Calculated properties

* monoclinic PtSSe (space group C2/m, monoclinic), (100)-plane biaxial strain: +2.4%: PET-OMat-S+D3(BJ) (machine-learned potential) lowest Γ-point phonon frequency excluding acoustic modes (imaginary reported as negative) 97.42 1/cm
* orthorhombic hafnium nickel silicide (HfNiSi) (space group Pnma, orthorhombic): HSE06 with spin–orbit coupling intrinsic carrier density at 300 K 1.1e+20 per cm³, intrinsic carrier density at 600 K 1.6e+20 per cm³, intrinsic carrier density at 900 K 2.8e+20 per cm³
* monoclinic strontium indium tungsten oxide (Sr$_2$InWO$_6$) (space group P2$_1$/c, monoclinic): r2SCAN+U elastic stiffness C46 -0.7 GPa
* 1T-SnSe$_2$: HSE calculated max. energy gap near E$_F$ 1.329 eV, calculated E$_{LUMO}$ − E$_{HOMO}$ 1.329 eV [measured: band gap = 0.97 eV (trigonal, indirect)]
* orthorhombic Mg$_2$PN$_3$ (space group Cmc2$_1$, orthorhombic), neutral missing nitrogen atom (v$_\text{N}$), Wyckoff 4a, (x, y, z) = (0, 0.39, 0.12), N-rich chemical potentials: r²SCAN defect formation energy without geometry optimisation 4.73 eV, ΔM$_{tot}$ 1 Bohr magnetons
* monoclinic lithium nickel fluoride (LiNiF$_4$) (space group C2/m, monoclinic): r2SCAN+U magnitude of C$_Q$(Ni) 29.6 MHz, highest pure quadrupole resonance frequency of nickel 15.0 MHz
* monoclinic CdCl$_2$·2H$_2$O (space group C2/m, monoclinic): r2SCAN+rVV10 formation energy per atom -1.18 eV/atom
* monoclinic GdCrOSe$_2$ (space group C2/m, monoclinic): r²SCAN magnitude of C$_Q$(O) 2.06 MHz, highest pure quadrupole resonance frequency of oxygen 0.619 MHz